Calculated properties

Nb2PbC (space group #194) | PBEsol+DMFT | electronic heat capacity coefficient: 4.064 mJ/(mol K²)
amorphous 62.2HfO2-22Al2O3-15.9ZrO2 (mol%) | r²SCAN+rVV10 (remark: a learned potential made the glass) | vibrational entropy at 300 K: 2.13 k_B per atom | zero-point energy: 75.2 meV per atom
MnInCrO4 (space group #74) | r²SCAN+U | constant-volume heat capacity at 50 K: 16.1 J/(mol K) | constant-volume heat capacity at 100 K: 48.3 J/(mol K) | constant-volume heat capacity at 200 K: 105.0 J/(mol K) | constant-volume heat capacity at 298 K: 134.4 J/(mol K) | constant-volume heat capacity at 600 K: 163.1 J/(mol K) | constant-volume heat capacity at 1000 K: 170.1 J/(mol K)
LaMg9Pd3 (space group #12) | DFT-r2SCAN | E_hull: 44 meV per atom | cohesive energy of the solid: 2.82 eV/atom | total density of states (TDOS) at E_F: 0.49 per eV per atom | bare Sommerfeld coefficient: 14.9 mJ/(mol K²) | theoretical density: 4.22 g/cm^3